DFT results

CuCeRbCl6 (space group #2) | HSE | calculated direct band gap: 1.32 eV
HfAgTlSeS2 (space group #11) | r²SCAN | calculated direct band gap: 1.00 eV | calculated electronic band gap E_g with SOC included: 0.93 eV